Simulation summary

Crystal; Space group; System; Theory; Remark; Electron effective mass m* [m_0]
UCl3·7H2O; #2; -; r²SCAN+rVV10; -; 0.78
CdMgSTe; #160; -; LDA; -; 0.13
Ag2SbBS4; Pmn21; -; r²SCAN; -; 0.60
Cu2NiO4; I41/a; -; r²SCAN+U; -; 6.00
Mn2Ca3Ge3O12; #88; -; r²SCAN+U; -; 13.00
URbCs2Se4; #10; -; r²SCAN+rVV10; -; 7.40
half-Heusler HfIrSb; F-43m; -; r²SCAN; -; 0.26
UI3Br; #63; -; r²SCAN+rVV10; -; 12.00
PbLa2I2; #166; -0.5% biaxial strain in the (001) plane; rev-vdW-DF2; doubtful: the gap is so narrow that the bands may be inverted; 0.31
TlCs2P; #44; -; r²SCAN+rVV10; -; 0.84
Sn2IF3; Cmcm; -; r²SCAN; -; 0.59
Ca4As2S; I-42d; -; r²SCAN; -; 1.50
PtSnZrS6; #156; +0.5% biaxial strain in the (0001) plane; LDA; -; 0.55
Al5P2AsBi2; #5; -; LDA; doubtful; 0.30
Sr2La2CoFeO8; Pm; -; r²SCAN+U; -; 3.00
AlRb3P2; #72; -; r²SCAN+rVV10; -; 0.25